First-principles data

Task: estimate the r²SCAN+rVV10 result for Si26.9Ca9.2B2.3O51.7N9.9 glass (remark: a learned potential made the glass).
Answer: phonon contribution to the entropy at 300 K 1.79 k_B per atom and vibrational zero-point energy 98.1 meV/atom

Task: estimate the r²SCAN+rVV10 result for a-(HfO2)0.571(Nb2O5)0.238(La2O3)0.122(SiO2)0.068 (remark: a learned potential made the glass).
Answer: phonon contribution to the entropy at 300 K 2.49 k_B per atom and vibrational zero-point energy 68.7 meV/atom

Task: estimate the r²SCAN+rVV10 result for HZO glass (Zr:Hf = 91:9) (remark: a learned potential made the glass).
Answer: phonon contribution to the entropy at 300 K 2.25 k_B per atom and vibrational zero-point energy 68.2 meV/atom

Task: estimate the r²SCAN+rVV10 result for amorphous Ta58Bi19Ti16Hf7 oxide (remark: a learned potential made the glass).
Answer: phonon contribution to the entropy at 300 K 2.56 k_B per atom and vibrational zero-point energy 68.4 meV/atom

Task: estimate the r2SCAN result for amorphous Zr80N20 (remark: a learned potential made the glass).
Answer: phonon contribution to the entropy at 300 K 3.76 k_B per atom and vibrational zero-point energy 38.9 meV/atom

Q: What does r2SCAN give for Zr-Ta-Fe glass (20 at.% Ta and 7 at.% Fe, balance Zr) (remark: a learned potential made the glass; some cells are partly ordered)?
A: The phonon contribution to the entropy at 300 K is 4.90 k_B per atom and the vibrational zero-point energy is 23.3 meV/atom.

Task: estimate the r²SCAN+rVV10 result for Si42.4O2.9N54.7 glass (remark: a learned potential made the glass).
Answer: phonon contribution to the entropy at 300 K 1.179 k_B per atom and vibrational zero-point energy 112 meV/atom

Q: What does r²SCAN+rVV10 give for hafnium lanthanum silicon oxide glass (Hf0.38La0.33Si0.29O1.835) (remark: a learned potential made the glass)?
A: The phonon contribution to the entropy at 300 K is 2.47 k_B per atom and the vibrational zero-point energy is 73.2 meV/atom.

Q: What does r²SCAN+rVV10 give for lanthanum hafnium bismuth oxide glass (La0.5Hf0.4Bi0.1O1.7) (remark: a learned potential made the glass)?
A: The phonon contribution to the entropy at 300 K is 2.95 k_B per atom and the vibrational zero-point energy is 55.9 meV/atom.

Task: estimate the r²SCAN+rVV10 result for titanium bismuth oxide glass (Ti0.75Bi0.25O1.875) (remark: a learned potential made the glass).
Answer: phonon contribution to the entropy at 300 K 2.39 k_B per atom and vibrational zero-point energy 68.6 meV/atom

Task: estimate the r²SCAN+rVV10 result for zinc indium germanium silicon oxide glass (Zn0.65In0.14Ge0.13Si0.08O1.28) (remark: a learned potential made the glass).
Answer: phonon contribution to the entropy at 300 K 2.61 k_B per atom and vibrational zero-point energy 66.1 meV/atom

Q: What does r2SCAN give for Co-B-Ta-Fe glass (24 at.% B, 20 at.% Ta and 15 at.% Fe, balance Co) (remark: a learned potential made the glass)?
A: The phonon contribution to the entropy at 300 K is 3.13 k_B per atom and the vibrational zero-point energy is 49.5 meV/atom.

Task: estimate the r2SCAN result for Fe-B-Nb glass (12 at.% B and 8 at.% Nb, balance Fe) (remark: a learned potential made the glass).
Answer: phonon contribution to the entropy at 300 K 3.27 k_B per atom and vibrational zero-point energy 43.6 meV/atom

Task: estimate the r2SCAN result for Co-B-C glass (19 at.% B and 6 at.% C, balance Co) (remark: a learned potential made the glass).
Answer: phonon contribution to the entropy at 300 K 2.91 k_B per atom and vibrational zero-point energy 52.2 meV/atom

Task: estimate the r²SCAN+rVV10 result for amorphous Al45Y30Si25 oxide (remark: a learned potential made the glass).
Answer: phonon contribution to the entropy at 300 K 1.91 k_B per atom and vibrational zero-point energy 86.1 meV/atom

Q: What does r²SCAN+rVV10 give for hafnium zirconium aluminum titanium oxide glass (Hf0.51Zr0.25Al0.14Ti0.1O1.93) (remark: a learned potential made the glass)?
A: The phonon contribution to the entropy at 300 K is 2.24 k_B per atom and the vibrational zero-point energy is 71.4 meV/atom.

Q: What does r²SCAN+rVV10 give for amorphous Ge8S50Te42 (remark: a learned potential made the glass)?
A: The phonon contribution to the entropy at 300 K is 4.82 k_B per atom and the vibrational zero-point energy is 30.7 meV/atom.

Q: What does r2SCAN give for Co-Ta-W glass (20 at.% Ta and 12 at.% W, balance Co) (remark: a learned potential made the glass; some cells are partly ordered)?
A: The phonon contribution to the entropy at 300 K is 3.98 k_B per atom and the vibrational zero-point energy is 32.3 meV/atom.

Task: estimate the r²SCAN+rVV10 result for SiB0.754 glass (ρ = 2.171 g/cm³) (remark: a learned potential made the glass).
Answer: phonon contribution to the entropy at 300 K 1.92 k_B per atom and vibrational zero-point energy 78.7 meV/atom

Task: estimate the r²SCAN+rVV10 result for Se-Ag glass (24 at.% Ag, balance Se) (remark: a learned potential made the glass).
Answer: phonon contribution to the entropy at 300 K 5.46 k_B per atom and vibrational zero-point energy 21.8 meV/atom

Task: estimate the r²SCAN+rVV10 result for hafnium lutetium zirconium oxide glass (Hf0.69Lu0.24Zr0.07O1.88) (remark: a learned potential made the glass).
Answer: phonon contribution to the entropy at 300 K 2.55 k_B per atom and vibrational zero-point energy 65.3 meV/atom

Q: What does r²SCAN+rVV10 give for Si37O40.9N22 glass (remark: a learned potential made the glass)?
A: The phonon contribution to the entropy at 300 K is 1.44 k_B per atom and the vibrational zero-point energy is 108 meV/atom.

Q: What does r²SCAN+rVV10 give for amorphous Sn54Al24Zn22 oxide (remark: a learned potential made the glass)?
A: The phonon contribution to the entropy at 300 K is 2.26 k_B per atom and the vibrational zero-point energy is 71.9 meV/atom.

Task: estimate the r²SCAN+rVV10 result for silicon aluminum zirconium oxide glass (Si0.42Al0.4Zr0.18O1.8) (remark: a learned potential made the glass).
Answer: phonon contribution to the entropy at 300 K 1.79 k_B per atom and vibrational zero-point energy 92.7 meV/atom